Simulation summary

Task: estimate the HSE06 hybrid DFT result for NiBrCl2 (space group P-1).
Answer: size of the largest magnetic moment inside any nickel atomic sphere 1.68 μ_B and size of the largest magnetic moment inside any chlorine atomic sphere 0.14 μ_B

Task: estimate the r2SCAN meta-GGA result for GaCsH4 (space group P4_2/nmc).
Answer: average Bader charge of Cs 0.85 e, average Bader charge of Ga 1.03 e and average Bader charge of H -0.47 e

Q: What does PET-OMAD-S (machine-learned potential) give for In3As2Sb (space group Immm) (+1% biaxial strain in the (001) plane)?
A: The energy relative to the unstrained structure is 1.138 meV/atom and the mean in-plane stress (negative in compression) is 0.756 GPa.

Q: What does HSE06 hybrid DFT give for Rb2SBr6 (space group Fm-3m)?
A: The calculated VBM–CBM gap is 2.00 eV.

Q: What does HSE06 with spin–orbit coupling give for holes in HfZnPN (space group R-3m)?
A: The maximum PF/τ at room temperature with a Seebeck coefficient of at least 100 μV/K in magnitude is 7.1 ×10¹⁰ W/(m K² s).

Q: What does r2SCAN meta-GGA give for Ga4Ag8Sr (space group I4/mmm)?
A: The density of states at the Fermi level is 0.26 per eV per atom.

Q: What does r2SCAN+rVV10 give for amorphous Hf65Ta35 oxide (remark: a learned potential made the glass; this method failed its lab check; its conductivities tend to be low)?
A: The κ_AF at room temperature is 0.817 W m⁻¹ K⁻¹ and the heat diffusivity at room temperature is 0.328 mm²/s.

Q: What does r2SCAN meta-GGA give for TiTaGeC (space group P-6m2)?
A: The density of states at the Fermi level is 0.54 per eV per atom.

Task: estimate the r2SCAN meta-GGA result for Gd3FeAlS7 (space group P63).
Answer: vibrational free energy F_vib at T = 50 K 37 meV/atom, vibrational free energy F_vib at T = 100 K 34 meV/atom, vibrational free energy F_vib at T = 200 K 17 meV/atom, vibrational free energy F_vib at T = 298 K -11 meV/atom, vibrational free energy F_vib at T = 600 K -136 meV/atom and vibrational free energy F_vib at T = 1000 K -360 meV/atom

Task: estimate the r2SCAN+U result for Ni2BaF6 (space group P-31m).
Answer: density-of-states mass of conduction electrons 10 m_e, 300 K effective density of conduction-band states N_C 7.9e+20 per cm³, gap to the next-higher conduction band in the same spin channel 0.01 eV, energy separation to the opposite-spin conduction band minimum 0.33 eV, effective mass (holes) 6.6 m_e and valence-band density-of-states effective mass 5.2 m_e

Q: What does r2SCAN meta-GGA give for the Mössbauer hyperfine parameters of 121Sb in ScBa2SbO6 (space group Fm-3m)?
A: The chemical isomer shift of antimony with respect to InSb is 8.38 mm/s and the signed quadrupole coupling constant (QCC) of Sb is 0.00 mm/s.

Q: What does r2SCAN shifted to the HSE06 gap give for CuLa2LiO2S2 (space group P-4m2)?
A: The n_∞ is 2.31, the optical dielectric constant is 5.35, the n(589 nm) is 2.41, the birefringence in the long-wavelength limit is 0.073, the birefringence at 589 nm is 0.094 and the V-number is 17.

Q: What does r2SCAN+rVV10 with HSE06 band edges give for SrF2(111) (Fm-3m) contacted by Bi4Se3(0001) (R-3m) (remark: this method failed a lab check: a barrier's change between two metals on one substrate)?
A: The n-type SBH is 4.16 eV and the p-type SBH is 4.91 eV.

Task: estimate the r2SCAN with HSE06 band edges result for H_i in icosahedral boron arsenide (B6As).
Answer: ZPL energy for hole capture by the -1 charge state 2.41 eV, reorganization energy for hole capture by the q = -1 defect 0.13 eV, mean phonon energy E_ph for capture of a hole by the -1 charge state 124 meV, classical hole capture barrier (q = -1) 9.94 eV, PL band maximum ħω_max for radiative capture of a VBM hole in charge state -1 2.28 eV and PL FWHM (300 K, hole capture, initial charge -1) 0.30 eV

Task: estimate the r2SCAN meta-GGA result for Ga11In17Ag (space group Cm).
Answer: plasma energy ħω_p 3.74 eV, Fermi-surface rms average of v_F 5.80 ×10⁵ m/s, ρ_0λ product 22.2 ×10⁻¹⁶ Ω m², lowest Drude plasma frequency 3.49 eV, maximum plasma energy ħω_p 3.94 eV and resistivity × MFP along the best axis 20.0 ×10⁻¹⁶ Ω m²

Task: estimate the r2SCAN+rVV10 shifted to the HSE06 gap result for C19H15NOS2 (space group P21).
Answer: 589 nm refractive index along an indicatrix axis inclined at 31° to a 1.78, refractive index along the b axis at 589 nm 1.91 and RI at 589 nm (12° from the c axis) 1.97